formula & space group & case & method & remark & result \\
\hline
Sc$_{2}$RuPt & P4/mmm & +2% (100) biaxial strain & r²SCAN & - & frequency of the lowest Γ-point optical mode (negative values denote imaginary frequencies) 118.8 cm-1 \\
CrV$_{2}$S$_{4}$ & C2/m & neutral S-site vacancy, under S-rich conditions, 4i site with fractional coordinates 0.37, 0, 0.03 & r²SCAN & - & unrelaxed E$_{form}$ 3.61 eV; ΔM$_{net}$ 0.1 μB \\
MoSBr & F-43m & conduction electrons & HSE06+SOC & - & peak τ-scaled power factor σS²/τ at 300 K 10 ×10¹⁰ W/(m K² s); peak τ-scaled power factor σS²/τ at 600 K 25 ×10¹⁰ W/(m K² s); peak τ-scaled power factor σS²/τ at 900 K 36 ×10¹⁰ W/(m K² s) \\
Ti$_{8}$NiRh$_{3}$ & P4/mmm & - & r²SCAN & - & distance between the nearest titanium and nickel atoms 2.62 Å; distance between the nearest titanium and rhodium atoms 2.67 Å \\
HfMoSb$_{4}$ (010) surface & Cm & 9.0 Å thick film & vdW-DF3-opt1 & - & work function Φ 4.6 eV \\
BaSr2Y2Cu2PtO10 & Cm & - & r2SCAN+U & - & formation energy from the elements -2.5 eV/atom \\
NbCoP$_{2}$ & Pnma & - & r²SCAN & - & ρλ along the worst axis 32.0 ×10⁻¹⁶ Ω m² \\
C14H14CdN4S2 & P21/c & - & HSE06 & - & computed energy band gap 4.5 eV \\
KTaMoO$_{6}$ & P3 & - & r2SCAN shifted to the HSE06 gap & - & photon energy at which the direct absorption coefficient reaches 1 μm⁻¹ 4.66 eV; computed absorption threshold measured from the band-gap energy 0.00 eV; photon energy at which the direct absorption coefficient reaches 10 μm⁻¹ 4.72 eV; direct absorption coefficient at 589 nm 0.00 per μm; limiting efficiency of a 0.5-micrometre-thick solar cell based on the direct absorption spectrum 0.0 % \\
LiFe$_{4}$N$_{4}$ (130) surface & I4/m & - & r²SCAN & - & work function Φ 4.3 eV \\
MnCu$_{6}$Au$_{12}$ & R-3 & - & r²SCAN & - & magnitude of m$_{s}$(Mn) with SOC 4.31 μB \\
VCrCo$_{6}$ & P-6m2 & - & PBEsol & - & volume per atom 10 A^3/atom \\
Ca$_{6}$P$_{3}$F & Cmc2$_{1}$ & - & r2SCAN+rVV10 & - & volume per atom 26 A^3/atom \\
cubic PtIn$_{2}$(110)/cubic ScPdSb(110) interface & - & - & r2SCAN+rVV10 & this method failed a lab check: work of separation & separation work 2.36 J/m^2 \\
monolayer arsenene on 1T-TaS2 & - & - & r2SCAN+rVV10 with HSE06 band edges & this method failed a lab check: a barrier's change between two contacts, against spectra & electron Schottky barrier 1.31 eV; hole Schottky barrier 0.795 eV \\
MgZnK2F6 & Fm-3m & on the lattice of MgZnTl2F6 & PBEsol & - & frequency of the lowest Γ-point optical mode (negative values denote imaginary frequencies) 70.06 cm-1; average ε$_{∞}$ 2.218; n$_{∞}$ (orientational average) 1.489; extraordinary minus ordinary refractive index 0.000 \\
LiGe2N3 & Cmc21 & - & r²SCAN & - & √⟨u²⟩ per Cartesian component for Li at 0 K 0.080 Å; √⟨u²⟩ per Cartesian component for Ge at 0 K 0.033 Å; √⟨u²⟩ per Cartesian component for N at 0 K 0.051 Å \\
Be$_{2}$Ge$_{2}$As$_{3}$P & C2 & O atom occupying an As lattice site, Wyckoff position 4c at (0.25, 0.24, 0.22), growth conditions giving the defect its lowest formation energy & r2SCAN with HSE06 band edges & - & defect formation energy with E$_{F}$ halfway between the VBM and CBM 3.73 eV \\
ThSiSe & I4/mmm & - & r2SCAN+SOC & The undoped crystal's own electrons and holes change the coefficient by 10 μV/K or more up to 10²⁰ per cm³ at 300 K, up to 10²¹ at 600 K and up to 10²¹ at 900 K, and the second set's often at heavier doping and lower temperature too. Those values hang on the overlap, and on giving electrons and holes the same relaxation time. r2SCAN can close a real gap. HSE06 gives these bands no gap & σ$_{a}$/τ (undoped, 300 K) 220 ×10¹⁸ per Ω m s; σ$_{a}$/τ (undoped, 600 K) 250 ×10¹⁸ per Ω m s; σ$_{a}$/τ (undoped, 900 K) 300 ×10¹⁸ per Ω m s \\
BaSrCa2Sb2O & I4mm & - & r²SCAN & - & powder SHG coefficient 13.4 pm/V; maximum SHG coefficient d for parallel pump and harmonic polarizations 15.8 pm/V; Miller coefficient 0.045 pm/V \\
Ba2SrCaSe3S & C2/m & C2/m order with 42% unlike pairs & SevenNet-l3i5 (machine-learned potential) & - & total energy with respect to the Pm-ordered phase -0.055 meV/atom \\
TiGeO$_{4}$ & P2$_{1}$/c & Al atom occupying a Ge lattice site & r2SCAN with HSE06 band edges & - & number of unpaired spins in charge state +1 0.00; number of unpaired spins in charge state 0 1; number of unpaired spins in charge state -1 0.00 \\
C$_{14}$H$_{11}$GdN$_{2}$O$_{11}$ & P-1 & - & r2SCAN+rVV10 & - & slope of E$_{g}$ versus pressure -63.2 meV/GPa; computed dE_g/d ln V 1.55 eV; computed volume deformation potential of the minimum direct band gap 1.47 eV; d(log moment)/d(log volume) 0.00; B 24.5 GPa \\
Y$_{3}$InO$_{6}$ & Ia-3 & - & HSEsol & - & formation energy from the elements -3.3 eV/atom \\
TiSnO4 & Cm & (010) surface, ending in O over TiSnO2, from the bulk band edges & r²SCAN & - & surface ionization potential 7.9 eV \\
LaNi$_{4}$Sb$_{2}$ & P4$_{2}$/mnm & - & r²SCAN & - & imaginary dielectric function ε$_{2}$ (interband only) at 0.5 eV 69; imaginary dielectric function ε$_{2}$ (interband only) at 0.75 eV 42; imaginary dielectric function ε$_{2}$ (interband only) at 1 eV 24; imaginary dielectric function ε$_{2}$ (interband only) at 1.25 eV 21; imaginary dielectric function ε$_{2}$ (interband only) at 1.5 eV 20; imaginary dielectric function ε$_{2}$ (interband only) at 2 eV 16 \\
ScAlSi$_{2}$ & P-3m1 & with the lattice vectors of YAlSi$_{2}$ & PET-OMat-S (machine-learned potential) & - & elastic stiffness constant C$_{44}$ 24.20 GPa; Poisson's ratio ν$_{H}$ in the Hill approximation 0.334; polycrystalline P-wave velocity 5.634 km s⁻¹; isotropic aggregate V$_{S}$ 2.810 km s⁻¹; Debye temperature (elastic) 347.6 K \\
CaPt & P6$_{3}$/mmc & - & r²SCAN & - & CIELAB lightness L* 63; CIELAB a* 12; b* -3; C* 12 \\
CaGa2O4 & P21/c & - & r²SCAN & - & formation energy from the elements -2.5 eV/atom \\
C$_{5}$H$_{5}$CuN$_{3}$O$_{5}$ & Pnma & - & r2SCAN+rVV10 & - & largest sphere-integrated spin magnetisation 0.66 μB; energy change from the most favourable altermagnetic order to the most favourable competing order -7.6 meV per magnetic atom \\
MgCd$_{3}$O$_{4}$ & Cmmm & - & r²SCAN & - & C$_{11}$ 233 GPa; C$_{12}$ 120 GPa; C$_{13}$ 106 GPa; C$_{22}$ 225 GPa; C$_{23}$ 107 GPa; C$_{33}$ 235 GPa \\
HfNiB4 & Pbam & - & r²SCAN & - & density of electronic states at ε$_{F}$ 0.29 per eV per atom \\